First-principles data

compound  symmetry  system  theory  remark  result
Sb2TeSe2  R3m  -  r2SCAN+rVV10 and r2SCAN  -  electron polaron coupling constant α 0.601; polaron binding energy E_pol (electron) 11 meV; electron polaron effective mass 0.55 m_e; hole Fröhlich parameter α_h 0.566; h⁺ polaron binding energy 10 meV; m* (hole polaron) 0.49 m_e
CuRhSr3  P21/m, No. 11  -  r2SCAN  -  ħω_p (intraband, unscreened) 2.77 eV; lowest of the three principal unscreened plasma energies 2.15 eV; position of the lowest plasmon resonance 6.38 eV; −Re(ε)/Im(ε) at a wavelength of 633 nm 0.05; α_s (opaque sample) 48 %; light transmittance τ_v of a 10 nm layer 34 %
Ga2BeHf  P4/mmm, No. 123  (211) slab  r2SCAN  -  vacuum work function 4.16 eV
HgCd4O5  C2/m, No. 12  (100) slab, slab thickness = 14.4 Å  r2SCAN+D3(BJ)  -  valence band maximum below the vacuum level 4.72 eV
MgCaBaSbAs  Cmc21, No. 36  evaluated at temperature T = 600 K  r2SCAN+rVV10  -  Λ_median of heat-carrying phonons 14 nm; median group velocity of heat-carrying phonons 2.1 km/s; median heat-carrier lifetime 6.0 ps
ZrTiAg  I4mm  +2% uniaxial strain along [100], other dimensions held  EAM (force field)  -  min. optical phonon freq. at Γ (imag. as negative) 106.2 cm^-1
IrSr2O4  I4/mmm, No. 139  (110) slab  r2SCAN  -  specific surface energy 1.00 J/m²
Ni3Ce7  P63mc, No. 186  -  r2SCAN  -  maximum ρλ over the transport axes 38.5 ×10⁻¹⁶ Ω m²
ZrGaGe  Cmcm  -  r2SCAN  -  ħω_p (intraband, unscreened) 4.85 eV; lowest of the three principal unscreened plasma energies 3.89 eV; position of the lowest plasmon resonance 16.96 eV; α_s (opaque sample) 45 %; light transmittance τ_v of a 10 nm layer 18 %; hyperbolic bandwidth 0.00 eV
Ti2ZrVGe2  P-4m2  -1% biaxial strain in the (001) plane  r2SCAN  -  density of states N(E) averaged over approximately E_F ± 0.2 eV 0.837 states/eV per atom
In4AgCuNi6  I4/mmm, No. 139  in the Ni6CuAgAl4 lattice  HSEsol  -  calculated band gap 0.00 eV
Sc6TeO12  R-3  Te on Sc's site  r2SCAN with HSE06 band edges  further charges may be stable  ε(+/3+) − E_v 2.11 eV; E_c − ε(+/3+) 3.29 eV
AlKH4P4O14  P-1, No. 2  mobile electrons  r2SCAN + SOC  -  thermopower at 300 K for a doping level of 1e+18 cm⁻³ -410 μV K⁻¹; thermopower at 300 K for a doping level of 1e+19 cm⁻³ -219 μV K⁻¹; thermopower at 300 K for a doping level of 1e+20 cm⁻³ -71 μV K⁻¹
Ca4Zn2In  R-3m  -  r2SCAN  -  bulk modulus B_0 27 GPa
Ga2Te3  I41md  at 300 K  r2SCAN+rVV10  -  Λ_median of heat-carrying phonons 36 nm; median group velocity of heat-carrying phonons 1.4 km/s; median heat-carrier lifetime 22 ps
Lu13Gd3O24  C2, No. 5  -  r2SCAN and HSE06  -  low-frequency dielectric constant 12.8
Ga2In6PtO8  Fm-3m, No. 225  (111) slab, 3 O termination above In3Ga  r2SCAN  -  specific surface energy 0.68 J/m²
Zn5YCa4  P4/mmm, No. 123  -  r2SCAN  -  formation enthalpy -0.26 eV atom⁻¹
Ag2Br2Cl  C2/m, No. 12  -  r2SCAN+rVV10  metallic, and in good metals electrons carry most of the heat  Pugh ratio (K/G) 2.82; compressional wave velocity 2.86 km/s; sound velocity v_T (shear mode) 1.40 km/s; Debye velocity 1.57 km/s; Θ_D 160 K; glass limit of κ_lat 0.37 W/(m K)
Ba5Ru2O9I2  P63/mmc  -  r2SCAN  -  atomic volume 22.5 Å^3/atom
HfCuKS3  Cmcm, No. 63  -  r2SCAN  -  hole Fröhlich parameter α_h 2.46; h⁺ polaron binding energy 71 meV; m* (hole polaron) 1.3 m_e; averaged LO-phonon energy E_LO 29 meV
BeZnSe2  Pmn21, No. 31  (100) slab  r2SCAN  -  valence band maximum below the vacuum level 6.13 eV
Fm-3m K2Pt(110) on Ia-3 Gd2O3(110)  -  -  r2SCAN+rVV10  -  work of interfacial separation 1.03 J/m²; minimum distance across the interface d_min 2.57 Å; interfacial dipole energy -0.06 eV
MgAg2GeTe4  I-4, No. 82  temperature: 300  r2SCAN  -  maximum directional lattice thermal conductivity at 300 K from the Boltzmann transport equation with r2SCAN 1.07 W/(m K); Tr(κ_L)/3 of the isotopically pure material at 300 K (BTE, r2SCAN functional) 1.08 W/(m K); r2SCAN four-phonon scattering fraction for heat-carrying modes at 300 K 25 %; phonon mean-free-path at a normalised accumulated thermal conductivity of 0.5 at 300 K (Peierls–Boltzmann equation, r²SCAN) 65.5 nm; lattice thermal conductivity along the a axis at 300 K from the Boltzmann transport equation with r2SCAN 1.07 W/(m K); phonon thermal conductivity along b at 300 K from r²SCAN Boltzmann transport calculations 1.07 W/(m K)